Calculated properties

monoclinic Rb2NbBr6 (C2/m, No. 12) | r2SCAN | volume of the conventional unit cell 596.7 Å³ | number of formula units Z 2 | volume per atom 33.15 Å³
triclinic Au8In2Bi (P-1, No. 2) | r2SCAN | volume of the conventional unit cell (Z = 1) 222.6 Å³ | volume per atom 20.23 Å³
Cs2RbTa3O6(BO3)2 (Amm2) | r2SCAN | unit cell volume (Z = 2) 549.2 Å³
hexagonal MoNbS4 (P-6m2, No. 187) | PBE+D3(BJ) | volume of the conventional unit cell 107.5 Å³ | number of formula units Z 1
orthorhombic MgZnLa4N4 (Cmmm, No. 65) | PBEsol | unit cell volume 362.2 Å³ | number of formula units Z 2
monoclinic V3RuCN (C2, No. 5) | SevenNet-l3i5 (machine-learned potential) | unit-cell volume (Z = 2) 131.8 Å³
orthorhombic Ba2PtCuAl4 (Amm2, No. 38) | SevenNet-l3i5 (machine-learned potential) | unit-cell volume (Z = 2) 389.9 Å³
hexagonal YPtAs (P63/mmc, No. 194) | PBE | conventional cell volume 123.6 Å³ | number of atoms in the cell 6 | volume per atom 20.60 Å³
trigonal LaCoPoO6 (P312, No. 149) | PBEsol | volume of the unit cell (9 atoms) 121.5 Å³
orthorhombic VAu2 (Cmcm, No. 63) | r2SCAN | unit cell volume 201.1 Å³ | number of formula units Z 4 | volume per atom 16.76 Å³
tetragonal BaLa2YRu (P4/mmm, No. 123) | r2SCAN | unit cell volume (5 atoms) 182.0 Å³
hexagonal Sb3Te4 (P63/m, No. 176) | HSEsol | volume of the unit cell (14 atoms) 449.6 Å³ | volume per atom 32.12 Å³
orthorhombic VTiSi4 (F222, No. 22) | PBE | unit cell volume 321.8 Å³ | number of formula units Z 4
hexagonal Zr36WAl17C18 (P-6m2, No. 187) | PBEsol | volume of the conventional unit cell 1215 Å³ | number of formula units Z 1
tetragonal TiTaAl6 (P4/mmm, No. 123) | PBE | unit cell volume 127.5 Å³ | number of atoms in the cell 8
monoclinic Zr5CN4 (C2/m, No. 12) | PET-OMAD-S (machine-learned potential) | cell volume 239.5 Å³ | number of atoms in the cell 20
MgZnSe2 (P3m1) | PBE | cell volume V (12 atoms) 302.8 Å³
HfOs4Zn2Ge (P4/mmm) | MACE-MPA-0 (machine-learned potential) | cell volume 118.1 Å³ | number of atoms in the cell 8
monoclinic Sc2Ni2GaSi (C2/m, No. 12) | r2SCAN | conventional cell volume (12 atoms) 173.9 Å³
monoclinic InSiGe2C3N (Pm, No. 6) | HISS+SOC | unit cell volume (8 atoms) 95.80 Å³
hexagonal Yb2Bi (P63/mmc, No. 194) | r2SCAN | conventional cell volume (Z = 2) 177.8 Å³
tetragonal Li2MgNiO4 (I4/mmm, No. 139) | r2SCAN | cell volume V (16 atoms) 131.2 Å³
triclinic Ba7SrSn8O16 (P1, No. 1) | r2SCANh | volume of the unit cell (32 atoms) 622.1 Å³
tetragonal KNi2Ge2 (I4/mmm, No. 139) | r2SCAN+rVV10 | unit cell volume (10 atoms) 196.1 Å³